First-principles data

Formula	Space group	System	Functional	Result	experimental value
YCu2O4	I41/a	(101) surface, ending in O over YO, from the bulk band edges	r2SCAN	surface electron affinity 4.5 eV	-
indium(III) selenide	Cc	native In interstitial, under the most favorable growth conditions for the defect	r²SCAN+rVV10 with HSE06 band edges	formation energy with Fermi level at valence band top (charge +3) -1.41 eV; formation energy with Fermi level at valence band top (charge +1) 0.67 eV; formation energy with Fermi level at valence band top (charge 0) 2.13 eV	-
perovskite KNiF3	Pm-3m	-	r²SCAN+U	computed band gap 5.1 eV	band gap 6.2 eV (cubic perovskite, approximate value)
K2CeSi3O9	P63/m	-	r2SCAN	electron density of states mass 41 m_e; effective density of conduction states at 300 K 6.5e+21 per cm³; distance to the next conduction band 0.00 eV; hole mass 4.1 m_e; hole density of states mass 9.3 m_e; effective density of valence states at 300 K 7.1e+20 per cm³	-
K<sub>3</sub>TeCl	P2<sub>1</sub>/m	-	r²SCAN+rVV10	hole mass (along b) 0.44 m_e	-
FeNiPt	C2	-	r2SCAN	volume 13 Å³ per atom	-
Cr<sub>6</sub>AlGe	Pm-3	-	r2SCAN	largest spin moment within a sphere 2.23 μB	-
Ag<sub>3</sub>Au<sub>3</sub>In<sub>2</sub>	Pmmm	-	r2SCAN	mean Bader basin volume (Ag) 17.1 Å³; mean Bader basin volume (Au) 20.8 Å³; mean Bader basin volume (In) 16.7 Å³	-